First-principles data

compound; symmetry; case; method; result
LaV0.75Sc0.25O3; P21/c; random alloy; r²SCAN+U; "mixing enthalpy 5.4 meV atom⁻¹; interaction parameter Ω 0.145 eV per shared site; mass density 6.30 g/cm³; unit-cell volume increase over the Vegard value 0.2 %"
Ru0.25Ta1.75O5; C2/c; randomly substituted solid solution; r2SCAN; "mixing enthalpy 18.3 meV atom⁻¹; interaction parameter Ω 0.584 eV per shared site; total spin moment per atom 0.00 μB per atom; mass density 8.45 g/cm³; unit-cell volume increase over the Vegard value 0.4 %"
Ti0.267Hf0.733S3; P2_1/m; randomly substituted solid solution; r²SCAN+rVV10; "mixing enthalpy 5.4 meV atom⁻¹; interaction parameter Ω 0.110 eV per shared site; mass density 4.98 g/cm³; unit-cell volume increase over the Vegard value 0.4 %"
Sr2Co0.25Ca0.75WO6; P-1; randomly substituted solid solution; r²SCAN+U; "mixing enthalpy 2.4 meV atom⁻¹; interaction parameter Ω 0.130 eV per shared site; mass density 6.13 g/cm³; unit-cell volume increase over the Vegard value 0.0 %"
ZnS0.933O0.067; P63mc; random alloy; r2SCAN; "mixing enthalpy 21.5 meV atom⁻¹; interaction parameter Ω 0.692 eV per shared site; mass density 4.22 g/cm³; unit-cell volume increase over the Vegard value -0.1 %"
Zr0.75Ru0.25O2; P21/c; random alloy; r2SCAN; "mixing enthalpy 79.6 meV atom⁻¹; interaction parameter Ω 1.274 eV per shared site; mass density 6.01 g/cm³"
CdSiP0.5As1.5; I-42d; randomly substituted solid solution; r2SCAN; "mixing enthalpy 3.9 meV atom⁻¹; interaction parameter Ω 0.042 eV per shared site; mass density 4.80 g/cm³; unit-cell volume increase over the Vegard value -0.1 %"
Sn0.062Mg0.938O; Fm-3m; randomly substituted solid solution; r2SCAN; "mixing enthalpy 71.0 meV atom⁻¹; interaction parameter Ω 2.459 eV per shared site; mass density 3.90 g/cm³; unit-cell volume increase over the Vegard value 1.7 %"